Within DFT (r2SCAN), orthorhombic intermetallic LaMgInSn (Pmmm) is found to have a states at the Fermi level of 0.44 per eV per atom.
monoclinic RbLiZnO2 (rubidium lithium zinc oxide) (C2/m) was studied in DFT-PBEsol, where its static dielectric constant equals 11.
tetragonal Ti2MnNiPd2Al2 (P-4m2) was studied in DFT (r2SCAN), where its formation energy equals -0.6 eV per atom.
tetragonal Cs4TiS4 (cesium titanium sulfide) (P4_2/nmc) was studied in DFT (r2SCAN), where its r2SCAN gap without the coupling equals 2.92 eV.
Within DFT (r2SCAN), the Ge_In defect (6-fold site) in inverse spinel MgIn2O4 (Imma) (substitution level 1/8) is found to have a substitution energy of 0.9 eV.
The Be_i defect in orthorhombic MgBeO2 (magnesium beryllium oxide) (Pna2_1) (under the most favorable growth conditions for the defect) was studied in r²SCAN with HSE06 band edges (remark: further charges may be stable), where its formation energy with Fermi level in mid gap equals 0.74 eV.
orthorhombic La3ZnO (lanthanum zinc oxide) (Imma) was studied in r²SCAN+rVV10, where its interband ε2 (3 eV) equals 6.6 and its interband ε2 (5 eV) equals 4.7.
V_Ge-Si_Ge in rutile GeO2 (P4_2/mnm) was studied in hybrid DFT (HSE06) (remark: Si_Ge–v_Ge(-4) may not be converged; Si_Ge–v_Ge can rearrange into a lower defect; shallow levels aren't counted), where its lowest stable charge equals -4 e.